DFT results

Sm-Rh-Sn compound SmRhSn (P-62m, hexagonal) | r2SCAN | rigidity modulus: 30.9 GPa | Young's modulus: 84.8 GPa | Poisson's coefficient ν: 0.37 | D_calc: 9.50 g/cc | bulk modulus: 112 GPa | universal anisotropic index: 3.0
FeMoO3 (P-1) | r²SCAN+U | rigidity modulus: 49 GPa | Young's modulus: 134 GPa
rubidium lithium iron fluoride (Rb2LiFeF6) (Fm-3m, cubic) | r²SCAN+U | rigidity modulus: 22.5 GPa | Young's modulus: 58.7 GPa | Poisson's coefficient ν: 0.30 | D_calc: 4.19 g/cc | bulk modulus: 49.8 GPa | universal anisotropic index: 2.7
lithium metaborate dihydrate (LiB(OH)4) (Pbca, orthorhombic) | r2SCAN | rigidity modulus: 25.6 GPa | Young's modulus: 63.6 GPa | Poisson's coefficient ν: 0.24 | D_calc: 1.87 g/cc | bulk modulus: 40.5 GPa | universal anisotropic index: 0.45 [lab value: density 1.8 g/cm³ (298 K)]
silver metagermanate (Ag2GeO3) (P2_12_12_1, orthorhombic) | r2SCAN | rigidity modulus: 17 GPa | Young's modulus: 49 GPa
HfZrSeS5 (Pm, monoclinic) | r²SCAN+rVV10 | rigidity modulus: 23.6 GPa | Young's modulus: 59.7 GPa | Poisson's coefficient ν: 0.26 | D_calc: 4.96 g/cc | bulk modulus: 36.6 GPa | universal anisotropic index: 3.5
BaAgZn (P-6m2) | r2SCAN | rigidity modulus: 9 GPa | Young's modulus: 25 GPa
LaHfB4 (P6/mmm) | r2SCAN | rigidity modulus: 176 GPa | Young's modulus: 398 GPa | Poisson's coefficient ν: 0.13 | D_calc: 8.51 g/cc | bulk modulus: 180 GPa | universal anisotropic index: 0.01
NaAsS2 (P2_1/c, monoclinic) | r2SCAN | rigidity modulus: 9.6 GPa | Young's modulus: 24.8 GPa | Poisson's coefficient ν: 0.29 | D_calc: 2.84 g/cc | bulk modulus: 17.7 GPa | universal anisotropic index: 2.5 [lab value: density 2.86 g/cm³ (monoclinic, directly measured density)]
Ti4BiSb (I4mm) | r2SCAN | rigidity modulus: 40.9 GPa | Young's modulus: 107 GPa | Poisson's coefficient ν: 0.31 | D_calc: 7.26 g/cc | bulk modulus: 89.8 GPa | universal anisotropic index: 1.4
yttrium zirconium nitride (Y4ZrN5) (I4/m, tetragonal) | LDA | rigidity modulus: 146 GPa | Young's modulus: 354 GPa
BaLa3Y2ScHfO12 (P2_1, monoclinic) | r2SCAN | rigidity modulus: 74 GPa | Young's modulus: 192 GPa
Mo-Fe-Ni-Rh compound MoFeNiRh (I-4m2, tetragonal) | r2SCAN | rigidity modulus: 106 GPa | Young's modulus: 276 GPa | Poisson's coefficient ν: 0.31 | D_calc: 10.1 g/cc | bulk modulus: 236 GPa | universal anisotropic index: 1.3
barium palladium phosphide (Ba2PdP3) (P2_1/c, monoclinic) | r²SCAN+rVV10 | rigidity modulus: 30.5 GPa | Young's modulus: 78.1 GPa | Poisson's coefficient ν: 0.28 | D_calc: 5.29 g/cc | bulk modulus: 57.1 GPa | universal anisotropic index: 0.35
indium aluminum phosphide (InAlP2) (I-42d, tetragonal) | r²SCAN+rVV10 | rigidity modulus: 42 GPa | Young's modulus: 107 GPa
HfZrZnN (Cmcm) | r2SCAN | rigidity modulus: 97.5 GPa | Young's modulus: 242 GPa | Poisson's coefficient ν: 0.24 | D_calc: 9.47 g/cc | bulk modulus: 154 GPa | universal anisotropic index: 0.19
Ti-Ga-Al compound Ti4GaAl (C2/m, monoclinic) | r2SCAN | rigidity modulus: 67.8 GPa | Young's modulus: 172 GPa | Poisson's coefficient ν: 0.27 | D_calc: 4.91 g/cc | bulk modulus: 123 GPa | universal anisotropic index: 1.4
YCBr (C2/m, monoclinic) | r²SCAN+rVV10 | rigidity modulus: 18.4 GPa | Young's modulus: 46.7 GPa | Poisson's coefficient ν: 0.27 | D_calc: 4.67 g/cc | bulk modulus: 30.8 GPa | universal anisotropic index: 2.7
barium ruthenium tungsten oxide (Ba4Ru2WO12) (R3m, rhombohedral) | r2SCAN | rigidity modulus: 60.5 GPa | Young's modulus: 154 GPa | Poisson's coefficient ν: 0.27 | D_calc: 7.12 g/cc | bulk modulus: 113 GPa | universal anisotropic index: 0.46
AuZn16Sn8Si8P31 (P1, triclinic) | r2SCAN | rigidity modulus: 45 GPa | Young's modulus: 114 GPa
V-Co-Ru-Zn compound VCoRuZn (F-43m, cubic) | r2SCAN | rigidity modulus: 96.3 GPa | Young's modulus: 250 GPa | Poisson's coefficient ν: 0.30 | D_calc: 9.25 g/cc | bulk modulus: 209 GPa | universal anisotropic index: 0.27
BaAlSbSe4 (P2_1/m, monoclinic) | r²SCAN+rVV10 | rigidity modulus: 11.7 GPa | Young's modulus: 29.8 GPa | Poisson's coefficient ν: 0.28 | D_calc: 4.84 g/cc | bulk modulus: 19.8 GPa | universal anisotropic index: 4.3
uranium iridium silicide (UIr2Si2) (I4/mmm, tetragonal) | r2SCAN | rigidity modulus: 120 GPa | Young's modulus: 296 GPa | Poisson's coefficient ν: 0.24 | D_calc: 13.6 g/cc | bulk modulus: 187 GPa | universal anisotropic index: 0.13
SrCuOSe (P63mc) | r2SCAN | rigidity modulus: 23.8 GPa | Young's modulus: 63.3 GPa | Poisson's coefficient ν: 0.33 | D_calc: 5.17 g/cc | bulk modulus: 61.6 GPa | universal anisotropic index: 0.09
Ta-Zn-Ga compound TaZnGa2 (I-4m2, tetragonal) | r2SCAN | rigidity modulus: 89.7 GPa | Young's modulus: 222 GPa | Poisson's coefficient ν: 0.24 | D_calc: 10.4 g/cc | bulk modulus: 140 GPa | universal anisotropic index: 0.99
antimony trichloride difluoride (SbCl3F2) (I-4, tetragonal) | r²SCAN+rVV10 | rigidity modulus: 5.2 GPa | Young's modulus: 13.4 GPa | Poisson's coefficient ν: 0.30 | D_calc: 3.09 g/cc | bulk modulus: 11.1 GPa | universal anisotropic index: 3.0
WSb2O6 (Pc, monoclinic) | r2SCAN | rigidity modulus: 36 GPa | Young's modulus: 89 GPa
La5ZnSi2 (I4/mcm) | r2SCAN | rigidity modulus: 20.2 GPa | Young's modulus: 52.4 GPa | Poisson's coefficient ν: 0.30 | D_calc: 5.86 g/cc | bulk modulus: 41.1 GPa | universal anisotropic index: 0.56
scandium zirconium silicide (ScZr2Si2) (P4/mbm, tetragonal) | r2SCAN | rigidity modulus: 89.6 GPa | Young's modulus: 217 GPa | Poisson's coefficient ν: 0.21 | D_calc: 5.01 g/cc | bulk modulus: 125 GPa | universal anisotropic index: 0.25
Ho-Cu-Al compound HoCu4Al8 (I4/mmm, tetragonal) | r2SCAN | rigidity modulus: 73.1 GPa | Young's modulus: 181 GPa | Poisson's coefficient ν: 0.24 | D_calc: 5.44 g/cc | bulk modulus: 115 GPa | universal anisotropic index: 0.03
PtSiS (R3m, rhombohedral) | r²SCAN+D4 | rigidity modulus: 50 GPa | Young's modulus: 135 GPa
Ba-Pd-Pt-Au compound Ba6PdPtAu (P-31c, trigonal) | r2SCAN | rigidity modulus: 9.6 GPa | Young's modulus: 24.9 GPa | Poisson's coefficient ν: 0.30 | D_calc: 5.35 g/cc | bulk modulus: 20.4 GPa | universal anisotropic index: 0.00